At the DFT (r2SCAN) level, the (101) surface plane of magnesium iridium germanide (Mg2Ir2Ge) [Immm, No. 71] (terminated by Mg over 2 Ir) shows a work function φ of 3.95 eV.